DFT (LDA) gives C40 niobium disilicide (space group P6_222, No. 180) a unit cell volume (9 atoms) of 128.0 Å³.

MS1 predicts that SrZnSi2N4 (space group I-4) has a cell volume V (16 atoms) of 191.0 Å³.